First-principles data

At the MACE-MPA-0 (machine-learned potential) level, FeMnPd<sub>2</sub> (space group Pmmm) (remark: not the ground state) shows a volume of the conventional unit cell (Z = 1) of 58.14 Å³.
At the DFT-r2SCAN level, Co5Rh16Ge7 (space group P4/mmm) shows a cell volume of 396.2 Å³ and a number of formula units Z of 1.
At the PBEsol+D3 level, CO<sub>2</sub> (space group Pna2<sub>1</sub>) shows a volume of the unit cell of 89.08 Å³ and a number of atoms in the cell of 12.
According to MS2, hcp Pd (space group P63/mmc) has a volume of the conventional unit cell of 29.32 Å³ and a number of atoms in the cell of 2.
According to WC, CaO<sub>5</sub>Ti<sub>2</sub> (space group Pmmn) has a unit cell volume (16 atoms) of 200.9 Å³.
According to DFT-r2SCAN, Ca<sub>2</sub>Fe<sub>3</sub>La<sub>3</sub>O<sub>12</sub> (space group P1) has a unit cell volume (20 atoms) of 248.4 Å³.
According to DFT-r2SCAN, GeZr (space group Cmcm) has a unit-cell volume of 150.1 Å³ and a number of formula units Z of 4.
At the r2SCAN+SOC level, AgLaTe (space group P4/nmm) shows a unit-cell volume (Z = 2) of 178.3 Å³.
According to DFT-PBE, LaO<sub>3</sub>Y (space group P3m1) has a conventional cell volume of 76.11 Å³ and a number of atoms in the cell of 5.
According to DFT-r2SCAN, Al4CO4 (space group I-4) has a unit cell volume of 209.7 Å³ and a number of formula units Z of 2.
According to MACE-MPA-0 (machine-learned potential), hexagonal La<sub>2</sub>O<sub>3</sub> (space group P-3m1) has a volume of the conventional unit cell (5 atoms) of 82.57 Å³ and a volume per atom of 16.51 Å³.
According to DFT-r2SCAN, Pt3CdIn5 (space group P3m1) has a unit cell volume (9 atoms) of 196.7 Å³.
According to DFT-r2SCAN, BiCa<sub>2</sub>O<sub>6</sub>P (space group Cmc2<sub>1</sub>) has a unit-cell volume (40 atoms) of 565.3 Å³ and a volume per atom of 14.13 Å³.
According to DFT-PBE, C<sub>6</sub>NbTa<sub>2</sub>Ti<sub>3</sub> (space group C2/m) has a cell volume V (24 atoms) of 257.6 Å³.
At the rigid-ion Morse (force field) level, O<sub>6</sub>Sc<sub>2</sub>SrTi (space group P4/mmm) shows a unit cell volume (Z = 1) of 132.5 Å³.
At the PET-OMat-S (machine-learned potential) level, Mg<sub>2</sub>O<sub>3</sub>Zn (space group Cc) shows a conventional cell volume (Z = 4) of 295.1 Å³.